LiBa (Cmcm, No. 63) by PBE => ρ$_{calc}$ 2.67 g cm⁻³, crystal binding energy relative to isolated atoms 1.71 eV/atom, density of states at the Fermi level 1.10 per eV per atom
RbCuMn$_{3}$S$_{4}$ (Cmme, No. 67) by r2SCAN => ρ$_{calc}$ 3.30 g cm⁻³, energy above the convex hull of competing phases 44 meV atom⁻¹, crystal binding energy relative to isolated atoms 3.94 eV/atom
Li$_{7}$B$_{2}$ (P$\bar{6}$m2, No. 187) by r2SCAN => magnetization M 0.00 μB/atom
CePt$_{2}$B$_{2}$C (I4/mmm, No. 139) by r2SCAN => largest site-resolved magnetic moment 0.82 μB, magnetisation μ$_{0M}$ 0.00 T, unsigned degree of spin polarisation at E$_{F}$ 0.0 %, energy gain of the FM state over the most stable alternative spin configuration -7 meV per magnetic atom
PdAuSnSb (P3m1, No. 156) by PBEsol (remark: without LO-TO splitting) => highest Γ-point phonon frequency 188 cm⁻¹
ordered W$_{0.75}$Mo$_{0.25}$O$_{3}$ (P4, No. 75), under biaxial strain of -1% in the (100) plane by PBE0@PBE => calculated energy gap 3.03 eV
ZrGeTe$_{3}$Se (P2$_{1}$/m, No. 11) by r²SCAN, averaged at 300 K => avg. m$_{h}$* 0.56 mₑ
Ho$_{2}$ReOsB$_{4}$ (Pmn2$_{1}$, No. 31) by PBE => bulk modulus B 209 GPa
delafossite PdCoO$_{2}$ (11$\bar{2}$0) surface, thickness t = 4.3 Å by PBE => average nearest-neighbor distance 1.881 Å, film thickness (nucleus to nucleus) 2.802 Å, shortest nearest-neighbor distance 1.832 Å
TlAlO$_{2}$ (R$\bar{3}$c, No. 167) by HSE06 => calculated direct band gap 3.67 eV
Li$_{4}$Rh$_{4}$Ge$_{2}$BP (Pmm2, No. 25) by the learned potential PET-MAD, at its own relaxed structure and not DFT's => equilibrium volume predicted by a machine-learned interatomic potential 15.63 Å³ per atom, MLIP formation energy (MLIP-relaxed structures) -0.620 eV/atom, formation energy with respect to competing phases, with relaxations and energies from the same ML interatomic potential 59 meV atom⁻¹
CsCl-type YTl (Pm-3m) by r²SCAN, for the best-conducting or the mean polarisation => lowest plasmon energy (best-conducting or mean polarization) 10.87 eV